Computed values

Within r2SCAN, Mo2FeGaN in P4/mmm is found to have an electric field gradient V_zz at Ga of -3.24 ×10²¹ V/m², a Ga quadrupolar asymmetry parameter η_Q of 0.00, an abs(C_Q) for Ga of 13.4 MHz, a highest Ga NQR frequency of 6.69 MHz, an electric field gradient V_zz at N of 2.10 ×10²¹ V/m² and a N quadrupolar asymmetry parameter η_Q of 0.00. barium calcium nickel silicide (BaCaNi2Si2) in P4mm was studied in r2SCAN+rVV10, where its stiffness coefficient c11 equals 108 GPa, its stiffness coefficient c12 equals 5.9 GPa, its stiffness coefficient c13 equals 20.0 GPa, its stiffness coefficient c33 equals 25.7 GPa, its stiffness coefficient c44 equals 19.6 GPa and its stiffness coefficient c66 equals 27.2 GPa. calcium cobalt arsenide (CaCo6As4) in P-6m2 was studied in r2SCAN, where its calcium 3d density of states at the Fermi energy per eV per calcium atom equals 0.13, its cobalt 3d density of states at the Fermi energy per eV per cobalt atom equals 0.65, its arsenic 4s density of states at the Fermi energy per eV per arsenic atom equals 0.018 and its arsenic 4p density of states at the Fermi energy per eV per arsenic atom equals 0.21. K2Be2Si6O15 in Cmc2_1 was studied in r2SCAN, where its largest component of the Pockels tensor equals 0.20 pm/V, its max. electro-optic FOM (n³r) equals 0.71 pm/V and its largest n³r divided by the dielectric constant along the field equals 0.15 pm/V. Within r2SCAN, the Ca-Y-In compound CaYIn2 in P4/mmm is found to have a formation energy per atom of -0.59 eV per atom. Within r2SCAN, sodium chromium hydride (Na3CrH7) in Cm is found to have a Néel temperature of 27 K, a mean-field estimate of the ordering temperature of 38 K, a Weiss constant θ of -38 K, a magnon bandwidth W of 10 meV, a fastest spin-wave speed of 5.7 km s⁻¹ and a minimum magnon velocity v_min of 2.3 km s⁻¹. Within HSE06, the Te-H pair (Te_As–H_i) in zinc-blende AlAs in F-43m is found to have an association energy (isolated defects minus complex) for Te_As (q = +1) + H_i (q = -1) ⇌ (Te_As–H_i) (q = 0) of 0.79 eV. Within r2SCAN + SOC, electrons in Ba2MgB6O12 in R-3 is found to have a maximum PF/τ at 300 K of 6.3 ×10¹⁰ W/(m K² s), a maximum PF/τ at 600 K of 14 ×10¹⁰ W/(m K² s) and a maximum PF/τ at 900 K of 21 ×10¹⁰ W/(m K² s). Within r2SCAN+rVV10, fluorite-type CoSi2 is found to have a DOS within ~0.4 eV of E_F of 0.358 states/eV per atom. Within r2SCAN and HSE06, AuSiF6 in P-1 is found to have an ε_s of 5.5. barium calcium copper silicide (BaCaCu2Si2) in P-3m1 was studied in r2SCAN, where its formation energy per atom equals -0.36 eV per atom. Within r2SCAN+rVV10 shifted to the HSE06 gap, cesium sodium molybdenum sulfide (Cs3NaMo2S8) in P-3m1 is found to have an ordinary index n_o at 589 nm (E ⊥ c) of 2.57 and a refractive index along the c axis at 589 nm of 2.59.